MgGeAs2 (I-42d) / PBEsol+D3(BJ) / volume of the unit cell (Z = 4) 389.2 Å³
Ca2ScVO6 (P21/c) / r2SCAN / volume of the unit cell 227.6 Å³ / number of atoms in the cell 20 / volume per atom 11.38 Å³
TaS (P63/mmc) / PBEsol / volume of the unit cell (4 atoms) 59.76 Å³
Pu2BrCl3 (C2/m, No. 12) / r2SCAN+rVV10 / volume of the unit cell (24 atoms) 707.0 Å³
hexagonal yttrium(III) oxide (P-3m1, No. 164) / PBEsol / volume of the unit cell (5 atoms) 66.25 Å³ / volume per atom 13.25 Å³
W3Ta (R-3m) / PBEsol / volume of the unit cell (hexagonal axes, Z = 3) 192.7 Å³
SnSi2 (I4/mmm, No. 139) / GFN1-xTB (tight binding) / volume of the unit cell (6 atoms) 100.5 Å³
AgFe(CO3)2 (R-3) / r2SCAN / volume of the unit cell (hexagonal axes, Z = 3) 323.7 Å³
Ni2ZnSn3Pb (Cm, No. 8) / HISS / volume of the unit cell (Z = 4) 552.3 Å³
DyErAg2Te4 (Cmm2) / r2SCAN+rVV10 / volume of the unit cell 460.6 Å³ / number of atoms in the cell 16
Sc3Al2N5 (Immm, No. 71) / PET-OMat-S+D3(BJ) (machine-learned potential) / volume of the unit cell 201.6 Å³ / number of formula units Z 2
InGaSb2 (P3m1, No. 156) / MACE-MPA-0 (machine-learned potential) / volume of the unit cell 131.6 Å³ / number of atoms in the cell 4
Cd3Hg2Se5 (R3m, No. 160) / PBEsol / volume of the unit cell (hexagonal axes) 852.5 Å³ / number of atoms in the cell 30
YBiV2O8 (I-4m2) / PBEsol / volume of the unit cell (Z = 2) 328.9 Å³ / volume per atom 13.70 Å³
Hf4InGa (C2/m, No. 12) / HSE06 / volume of the unit cell 252.3 Å³ / number of atoms in the cell 12
Zn4SeSTe2 (Ama2, No. 40) / r2SCAN / volume of the unit cell (32 atoms) 788.6 Å³
Ta4Si3Ge (Pmmm, No. 47) / PET-OMat-S (machine-learned potential) / volume of the unit cell (8 atoms) 129.3 Å³
Sr2MnCoO6 (Fm-3m, No. 225) / PET-OMat-S (machine-learned potential) / volume of the unit cell (40 atoms) 469.8 Å³
PtWSe4 (Cm, No. 8) / r2SCAN+rVV10 / volume of the unit cell 789.1 Å³ / number of atoms in the cell 36
Ag2TaNbO6 (R3, No. 146) / PBE / volume of the unit cell (hexagonal axes, 30 atoms) 375.6 Å³ / volume per atom 12.52 Å³
Sn2Ge3Se2Te3 (Cm, No. 8) / SevenNet-0 (machine-learned potential) / volume of the unit cell (20 atoms) 581.1 Å³
Cu4Al (C2/m, No. 12) / PET-OMat-S (machine-learned potential) / volume of the unit cell (10 atoms) 125.2 Å³ / volume per atom 12.52 Å³
MgZn2CdTeSSe2 (Pm) / r2SCAN50+SOC / volume of the unit cell 203.1 Å³ / number of atoms in the cell 8
WMoAgAl5 (P4/mmm, No. 123) / EAM (force field) / volume of the unit cell 136.2 Å³ / number of formula units Z 1
Cd5ZnTe3SSe2 (Cm) / r2SCAN / volume of the unit cell (Z = 2) 724.2 Å³ / volume per atom 30.17 Å³
Mn6NO (R-3) / PBEsol (remark: not the ground state; doubtful) / volume of the unit cell (hexagonal axes, Z = 3) 225.1 Å³ / volume per atom 9.380 Å³
strontium magnesium fluoride (Cmcm, No. 63) / PBE0 / volume of the unit cell 331.9 Å³ / number of formula units Z 4
Ag2GaAlTe4 (I-42m, No. 121) / r2SCAN+rVV10 / volume of the unit cell (16 atoms) 483.0 Å³ / volume per atom 30.19 Å³
MnN (F-43m) / r2SCAN / volume of the unit cell 87.76 Å³ / number of atoms in the cell 8
NiCoAl2 (P4/mmm, No. 123) / PBE / volume of the unit cell 47.45 Å³ / number of formula units Z 1 / volume per atom 11.86 Å³
iridium sesquisulfide (Pbcn, No. 60) / PBE0 / volume of the unit cell 311.6 Å³ / number of atoms in the cell 20
Zr2(CN2)N2 (P2_1/c, No. 14) / r2SCAN / volume of the unit cell (14 atoms) 164.2 Å³